Sn₁₃Ni₄Yb₇ in P4/m; r2SCAN meta-GGA; avg. Bader vol. (Yb) 17.8 Å^3; avg. Bader vol. (Ni) 16.5 Å^3; avg. Bader vol. (Sn) 28.3 Å^3
InPt₉Zr₂ in P4/mmm; r2SCAN meta-GGA; avg. Bader vol. (Zr) 11.4 Å^3; avg. Bader vol. (Pt) 17.7 Å^3; avg. Bader vol. (In) 13.2 Å^3
Sn₂Pd₄MgLa in R-3m; r2SCAN meta-GGA; avg. Bader vol. (La) 22.5 Å^3; avg. Bader vol. (Mg) 5.3 Å^3; avg. Bader vol. (Pd) 22.0 Å^3; avg. Bader vol. (Sn) 20.6 Å^3
CaLiNa₂Cl₅ in Cmc2₁; r²SCAN+rVV10; avg. Bader vol. (Na) 10.2 Å^3; avg. Bader vol. (Li) 3.5 Å^3; avg. Bader vol. (Ca) 12.7 Å^3; avg. Bader vol. (Cl) 34.2 Å^3
Zn₂Ir₃Ba in P6/mmm; r2SCAN meta-GGA; avg. Bader vol. (Ba) 22.1 Å^3; avg. Bader vol. (Ir) 20.9 Å^3; avg. Bader vol. (Zn) 11.8 Å^3
Ir₂Li₆Ge in R-3m; r2SCAN meta-GGA; avg. Bader vol. (Li) 3.4 Å^3; avg. Bader vol. (Ir) 35.4 Å^3; avg. Bader vol. (Ge) 28.9 Å^3
SrCa2SnN in P4/mmm; r²SCAN+rVV10; avg. Bader vol. (Sr) 19.4 Å^3; avg. Bader vol. (Ca) 15.1 Å^3; avg. Bader vol. (Sn) 54.2 Å^3; avg. Bader vol. (N) 20.6 Å^3
Pu₂CeRb₃O₉ in Cm; r²SCAN+U; avg. Bader vol. (Rb) 22.9 Å^3; avg. Bader vol. (Ce) 16.2 Å^3; avg. Bader vol. (Pu) 14.7 Å^3; avg. Bader vol. (O) 15.0 Å^3
TcNa₂Cl₂F₄ in C2/m; r2SCAN meta-GGA; avg. Bader vol. (Na) 9.2 Å^3; avg. Bader vol. (Tc) 11.1 Å^3; avg. Bader vol. (Cl) 31.7 Å^3; avg. Bader vol. (F) 16.2 Å^3
Bi₃Y₄Se in Cmmm; r²SCAN+rVV10; avg. Bader vol. (Y) 17.2 Å^3; avg. Bader vol. (Bi) 43.4 Å^3; avg. Bader vol. (Se) 35.6 Å^3
Ir₃Rh₄Mg in C2/m; r2SCAN meta-GGA; avg. Bader vol. (Mg) 4.7 Å^3; avg. Bader vol. (Rh) 14.5 Å^3; avg. Bader vol. (Ir) 16.6 Å^3
NiPd2Pt in P4mm; r2SCAN meta-GGA; avg. Bader vol. (Ni) 10.0 Å^3; avg. Bader vol. (Pd) 14.9 Å^3; avg. Bader vol. (Pt) 16.3 Å^3